| Formula | Symmetry | Case | Method | Mean tensile surface stress (τ11 + τ22)/2 [N/m] |
|---|---|---|---|---|
| FeGa5 | I4/mcm | (001)-oriented surface, top layer half a plane of Ga, then 2 Ga | r2SCAN | 1.0 |
| Ba8IrPt2Au | Cmmm | (001) surface, ending in half a plane of Ba2Au over Pt | r2SCAN | 0.3 |
| SrCu4As2 | R-3m | (0001)-oriented surface, top layer Cu, then Cu and As | r2SCAN | -0.6 |
| YPtZn | Pnma | (210) surface, ending in Pt over Y | r2SCAN | 1.0 |
| MoCr2C | Cmcm | (100)-oriented surface, top layer MoCr2C, then MoCr2C | r2SCAN | 4.2 |
| La4V5Si4O22 | C2/m | (010)-oriented surface, top layer half a plane of V2O12, then La4V3Si4O10 | r2SCAN | 0.4 |
| CaAuGa6 | P4/mmm | (001)-oriented surface, top layer half a plane of Au, then 2 Ga | r2SCAN | 2.9 |
| D022-TiGa3 | I4/mmm | (101)-oriented surface, top layer half a plane of Ga, then Ga and Ti | r2SCAN | 1.9 |
| LaIr2Si2 | I4/mmm | (103)-oriented surface, top layer Ir, then Si | r2SCAN | -0.4 |
| Zr2WSi2 | P4/mbm | (100)-oriented surface, top layer Zr, then Si | r2SCAN | 4.7 |
| Nb2NiP | P21/m | (10-1) surface, ending in Ni over Nb | r2SCAN | 2.4 |
| tetragonal silver indium selenide | - | (110)-oriented surface, top layer AgInSe2, then AgInSe2 | r2SCAN+rVV10 | 0.6 |